Calculated properties

| Crystal | Space group | System | Method | Remark | Result | experiment |
|---|---|---|---|---|---|---|
| silicon(IV) oxide (SiO2) | C2221, No. 20 | at p = 2 GPa | r²SCAN | - | lowest optical phonon at the zone centre (negative if imaginary) 57.22 cm⁻¹; mean linear thermal expansion coefficient at 300 K 13.99 10⁻⁶/K; mean Grüneisen parameter at 300 K 0.693; heat capacity at constant pressure at 300 K 44.22 J/(mol K); entropy at 298.15 K 44.13 J/(mol K) | SiO2 (amorphous) at ambient pressure: linear thermal expansion coefficient = 0.5 10⁻⁶/K (300 K); SiO2 (quartz, P3121) at ambient pressure: Grüneisen parameter = 0.667, heat capacity = 42.6 J/(mol K), standard entropy = 41.84 J/(mol K) (298.15 K) |
| NiAl3 with 2/24 of the Al sublattice occupied by Sb | - | - | r²SCAN | it fails the test of stability | volume change on forming from the elements -4.45 %; heat of formation -0.349 eV/atom; energy above competing phases 0.093 eV/atom | - |
| Ti3Au4Al | I4/mmm, No. 139 | - | r²SCAN | - | energy above hull 58 meV/atom; cohesive energy 4.37 eV/atom; states at Fermi level 0.43 per eV per atom; unenhanced Sommerfeld coefficient 8.00 mJ/(mol K²); density 11.83 g/cm³; formation energy with spin-orbit coupling -0.486 eV/atom | - |
| HfVAl | P4/nmm | - | PBEsol+DMFT | - | electronic heat capacity coefficient γ 7.509 mJ/(mol K²) | - |
| a-Ga0.3Ge0.1Te0.44Se0.16 | - | - | r²SCAN+rVV10 | a learned potential made the glass | vibrational entropy at 300 K 5.14 k_B per atom; zero-point energy 23.7 meV/atom | - |
| CaPdIn6 | P4/mmm, No. 123 | - | PBEsol+DMFT | - | electronic heat capacity coefficient γ 6.184 mJ/(mol K²) | - |
| PdAu2 | R-3m, No. 166 | - | PBEsol+DMFT | - | electronic heat capacity coefficient γ 2.232 mJ/(mol K²) | - |
| MnIr4 | I4/m, No. 87 | - | r²SCAN | - | energy above hull 17 meV/atom; cohesive energy 6.54 eV/atom; states at Fermi level 0.77 per eV per atom; unenhanced Sommerfeld coefficient 9.05 mJ/(mol K²); density 19.52 g/cm³; formation energy with spin-orbit coupling -0.197 eV/atom | - |
| Ta2SiC | P63/mmc, No. 194 | - | r²SCAN | - | energy above hull 68 meV/atom; cohesive energy 7.62 eV/atom; states at Fermi level 0.28 per eV per atom; unenhanced Sommerfeld coefficient 2.64 mJ/(mol K²); density 12.17 g/cm³; formation energy with spin-orbit coupling -0.569 eV/atom | - |
| ZnIn2TeSe3 | P1, No. 1 | - | r²SCAN+rVV10 | - | vibrational entropy (50 K) 48.3 J/(mol K); vibrational entropy (100 K) 117.6 J/(mol K); vibrational entropy (200 K) 218.4 J/(mol K); vibrational entropy (298 K) 283.5 J/(mol K); vibrational entropy (600 K) 403.2 J/(mol K); vibrational entropy (1000 K) 492.1 J/(mol K) | - |
| Yb3P6O6N8 | P-3 | - | r²SCAN | - | vibrational entropy (50 K) 58 J/(mol K); vibrational entropy (100 K) 133 J/(mol K); vibrational entropy (200 K) 276 J/(mol K); vibrational entropy (298 K) 400 J/(mol K); vibrational entropy (600 K) 697 J/(mol K); vibrational entropy (1000 K) 959 J/(mol K) | - |
| Nb4ZnC2As | P-6m2, No. 187 | - | r²SCAN | - | energy above hull 60 meV/atom; cohesive energy 6.24 eV/atom; states at Fermi level 0.33 per eV per atom; unenhanced Sommerfeld coefficient 6.32 mJ/(mol K²); density 7.70 g/cm³ | - |
| B2 ScPt | Pm-3m | - | PET-OMAD-S (machine-learned potential) | - | mean linear thermal expansion coefficient at 300 K 14.83 10⁻⁶/K; mean Grüneisen parameter at 300 K 2.666; heat capacity at constant pressure at 300 K 49.42 J/(mol K); entropy at 298.15 K 85.90 J/(mol K) | - |
| tritin tetraoxide (Sn3O4) | P42/mbc, No. 135 | - | r²SCAN | - | isochoric heat capacity (50 K) 33.6 J/(mol K); isochoric heat capacity (100 K) 70.7 J/(mol K); isochoric heat capacity (200 K) 118.3 J/(mol K); isochoric heat capacity (298 K) 142.1 J/(mol K); isochoric heat capacity (600 K) 165.2 J/(mol K); isochoric heat capacity (1000 K) 170.8 J/(mol K) | - |
| Fe14ZnGa | Cmmm, No. 65 | - | r²SCAN | - | energy above hull 15 meV/atom; cohesive energy 4.37 eV/atom; states at Fermi level 0.49 per eV per atom; unenhanced Sommerfeld coefficient 18.6 mJ/(mol K²); density 7.98 g/cm³ | - |
| YRhSi3 | I4mm | - | r²SCAN | - | energy above hull 14 meV/atom; cohesive energy 5.52 eV/atom; states at Fermi level 0.29 per eV per atom; unenhanced Sommerfeld coefficient 3.40 mJ/(mol K²); density 5.44 g/cm³ | - |
| BiSc3Te2 | Immm | - | r²SCAN+rVV10 | - | energy above hull 49 meV/atom; cohesive energy 4.52 eV/atom; states at Fermi level 0.62 per eV per atom; unenhanced Sommerfeld coefficient 8.70 mJ/(mol K²); density 6.45 g/cm³; formation energy with spin-orbit coupling -1.143 eV/atom | - |
| La2NiIn10 | I4/mmm | - | r²SCAN | - | energy above hull 70 meV/atom; cohesive energy 3.16 eV/atom; states at Fermi level 0.26 per eV per atom; unenhanced Sommerfeld coefficient 7.9 mJ/(mol K²); density 7.30 g/cm³ | - |
| MnCoGe | Pnma, No. 62 | - | r²SCAN | - | heat capacity at constant pressure at 300 K 70.8 J/(mol K); specific heat at 300 K 0.379 J/(g K); electrons part of heat capacity 0.6 J/(mol K) | - |
| IrPt2Ge4 | C2/m, No. 12 | - | r²SCAN | - | energy above hull 38 meV/atom; cohesive energy 5.23 eV/atom; states at Fermi level 0.23 per eV per atom; unenhanced Sommerfeld coefficient 3.78 mJ/(mol K²); density 12.2 g/cm³; formation energy with spin-orbit coupling -0.346 eV/atom | - |
| Mg3Ti2O7 | Cmc21 | - | r²SCAN | - | isochoric heat capacity (50 K) 17 J/(mol K); isochoric heat capacity (100 K) 71 J/(mol K); isochoric heat capacity (200 K) 169 J/(mol K); isochoric heat capacity (298 K) 222 J/(mol K); isochoric heat capacity (600 K) 276 J/(mol K); isochoric heat capacity (1000 K) 290 J/(mol K) | - |
| BaAuSF | Cmme, No. 67 | - | r²SCAN | - | vibrational entropy (50 K) 26.8 J/(mol K); vibrational entropy (100 K) 62.8 J/(mol K); vibrational entropy (200 K) 116.8 J/(mol K); vibrational entropy (298 K) 153.2 J/(mol K); vibrational entropy (600 K) 220.8 J/(mol K); vibrational entropy (1000 K) 271.2 J/(mol K) | - |
| Ti3GaC | C2/m, No. 12 | - | r²SCAN | - | energy above hull 78 meV/atom; cohesive energy 5.58 eV/atom; states at Fermi level 0.67 per eV per atom; unenhanced Sommerfeld coefficient 7.90 mJ/(mol K²); density 5.27 g/cm³ | - |
| ZrPd5Sn | P4/mmm | - | r²SCAN | - | energy above hull 30 meV/atom; cohesive energy 4.89 eV/atom; states at Fermi level 0.26 per eV per atom; unenhanced Sommerfeld coefficient 4.20 mJ/(mol K²); density 10.15 g/cm³; formation energy with spin-orbit coupling -0.676 eV/atom | - |